DFT results

tetragonal Sc₄Mg₃Ag (P4/mmm, No. 123) / r²SCAN / DOS(EF) 0.75 per eV per atom
cubic Ni₅S₈ (F4̄3m, No. 216) / r²SCAN / DOS(EF) 0.41 per eV per atom
orthorhombic ZrNbN₂ (Pbcm, No. 57) / r²SCAN / DOS(EF) 0.32 per eV per atom
MoMn2Ni9 (P4/mmm) / r²SCAN / DOS(EF) 0.53 per eV per atom
tetragonal Cu₂AuAlSe₄ (I4̄2m, No. 121) / r²SCAN / DOS(EF) 0.76 per eV per atom
cubic LiPdCd₂ (Fm3̄m, No. 225) / r²SCAN / DOS(EF) 0.32 per eV per atom
monoclinic YMgAg₄ (C2/m, No. 12) / r²SCAN / DOS(EF) 0.42 per eV per atom
tetragonal YRu₂RhB (P4/mmm, No. 123) / r²SCAN / DOS(EF) 0.56 per eV per atom